Compound & Symmetry & Method & Result \\
\hline
AgAuSSe & No. 160 & DFT-LDA & unit-cell volume (hexagonal axes) 271.2 Å³; number of formula units Z 3 \\
AlN & F-43m & DFT-LDA & unit-cell volume 81.34 Å³; number of formula units Z 4 \\
As$_3$Hg$_6$InSe$_{12}$ & No. 160 & r2SCAN+rVV10 & unit-cell volume (hexagonal axes) 2083 Å³; number of atoms in the cell 66 \\
M-type hexaferrite BaFe$_{12}$O$_{19}$ & - & MS2 & unit-cell volume 593.9 Å³; number of atoms in the cell 64 \\
ABW-type AlO$_4$RbSi & - & r2SCAN meta-GGA & unit-cell volume (28 atoms) 429.2 Å³ \\
AgGa$_2$LiSe$_4$ & No. 82 & r2SCAN+rVV10 & unit-cell volume 379.5 Å³; number of formula units Z 2; volume per atom 23.72 Å³ \\
Fe$_4$NbPt$_5$ & No. 123 & DFT (PBEsol) & unit-cell volume (Z = 1) 139.1 Å³ \\
FOY & No. 194 & SevenNet-0 (machine-learned potential) & unit-cell volume 168.9 Å³; number of formula units Z 4 \\
CaMoSbO6 & C2/c & r2SCAN+U & unit-cell volume (36 atoms) 479.5 Å³ \\
LuNbO3 & P21 & r2SCAN+rVV10 & unit-cell volume (20 atoms) 243.0 Å³; volume per atom 12.15 Å³ \\
B2NAs & R3m & DFT (PBE) & unit-cell volume (hexagonal axes) 119.2 Å³; number of formula units Z 3 \\
W2RuPt & P4/mmm & r2SCAN meta-GGA & unit-cell volume 59.74 Å³; number of atoms in the cell 4 \\
C$_4$HfZr$_3$ & No. 65 & HSE06 hybrid DFT & unit-cell volume 204.8 Å³; number of atoms in the cell 16; volume per atom 12.80 Å³ \\
FeO$_4$Pr & No. 14 & r2SCAN meta-GGA & unit-cell volume (Z = 4) 278.6 Å³ \\
W2MoGeC4 & P3m1 & PET-OMat-S (machine-learned potential) & unit-cell volume (Z = 1) 102.2 Å³ \\
NiPt & No. 26 & r2SCAN meta-GGA & unit-cell volume 158.4 Å³; number of atoms in the cell 12 \\